Task: estimate the PET-OMAD-S+D3(BJ) (machine-learned potential) result for NbSe₂Cl₂ [No. 12] (remark: doubtful: it relaxed to a cell whose proportions differ from the given one's by over 8%).
Answer: volume of the unit cell 419.4 Å³ and number of formula units Z 4

Q: What does DFT-HSE06 give for iron(II) oxide (FeO) [No. 15]?
A: The volume of the unit cell is 81.52 Å³, the number of atoms in the cell is 8 and the volume per atom is 10.19 Å³.

Task: estimate the DFT-r2SCAN result for GaAlN₂ [No. 156].
Answer: volume of the unit cell 43.64 Å³, number of formula units Z 1 and volume per atom 10.91 Å³

Q: What does r2SCAN+rVV10 give for Sn₅Se₆ [No. 12]?
A: The volume of the unit cell (Z = 2) is 594.9 Å³ and the volume per atom is 27.04 Å³.

Q: What does DFT-HSE06 give for LuRuSn [No. 129]?
A: The volume of the unit cell is 131.4 Å³ and the number of atoms in the cell is 6.

Task: estimate the DFT-r2SCAN result for Tm₃Ni₂In₄ [No. 189].
Answer: volume of the unit cell (9 atoms) 191.3 Å³

Task: estimate the DFT-PBEsol result for Au₂In₃Sb [No. 160].
Answer: volume of the unit cell (hexagonal axes) 430.7 Å³, number of formula units Z 3 and volume per atom 23.93 Å³

Task: estimate the r2SCAN+rVV10 result for SbTe₂ [No. 164].
Answer: volume of the unit cell (3 atoms) 95.43 Å³

Q: What does DFT-HSE06 give for Ir₃In₄ [No. 166]?
A: The volume of the unit cell (hexagonal axes, Z = 3) is 387.3 Å³ and the volume per atom is 18.44 Å³.

Q: What does DFT (LDA) give for carbon (C) [No. 166]?
A: The volume of the unit cell (hexagonal axes) is 106.1 Å³, the number of atoms in the cell is 12 and the volume per atom is 8.838 Å³.

Q: What does AM05 give for AgRu [No. 166]?
A: The volume of the unit cell (hexagonal axes) is 89.03 Å³ and the number of atoms in the cell is 6.

Q: What does DFT-r2SCAN give for Hf2S3 [Cc]?
A: The volume of the unit cell (40 atoms) is 797.6 Å³ and the volume per atom is 19.94 Å³.

Task: estimate the DFT-r2SCAN result for Rb3CuCd2F9 [C2/m].
Answer: volume of the unit cell 477.6 Å³, number of formula units Z 2 and volume per atom 15.92 Å³

Task: estimate the r2SCAN+rVV10 result for SrBeI₄ [No. 62].
Answer: volume of the unit cell (24 atoms) 911.0 Å³

Q: What does DFT-PBE give for β-gallium oxide?
A: The volume of the unit cell is 220.1 Å³, the number of formula units Z is 4 and the volume per atom is 11.00 Å³.

Task: estimate the SG4 result for HgCd2SSe2 [P1].
Answer: volume of the unit cell (6 atoms) 163.7 Å³

Q: What does SevenNet-l3i5 (machine-learned potential) give for Hf₂Mo [No. 164]?
A: The volume of the unit cell (Z = 2) is 118.5 Å³ and the volume per atom is 19.75 Å³.

Q: What does DFT-r2SCAN give for strontium sulfate (SrSO₄) [No. 88]?
A: The volume of the unit cell is 306.5 Å³ and the number of atoms in the cell is 24.

Q: What does PET-OMat-S (machine-learned potential) give for CuRhS2 [P-3m1]?
A: The volume of the unit cell (4 atoms) is 61.29 Å³ and the volume per atom is 15.32 Å³.

Q: What does DFT-r2SCAN give for Ti₄Rh₃Au₅ [No. 12]?
A: The volume of the unit cell (Z = 2) is 379.7 Å³.

Q: What does DFT-r2SCAN give for RuRh₄Ti₅ [No. 123]?
A: The volume of the unit cell is 146.7 Å³, the number of formula units Z is 1 and the volume per atom is 14.67 Å³.

Task: estimate the DFT-PBE result for palladium(II) oxychloride (Pd₂OCl₂) [No. 141].
Answer: volume of the unit cell (Z = 4) 417.8 Å³

Task: estimate the SevenNet-0 (machine-learned potential) result for Sc₂ZrNiCu₂Ga₃ [No. 8].
Answer: volume of the unit cell 586.0 Å³ and number of formula units Z 4

Q: What does DFT-r2SCAN give for Ba₅SrMg₂Si₄O₁₆ [No. 5]?
A: The volume of the unit cell is 789.6 Å³ and the number of formula units Z is 2.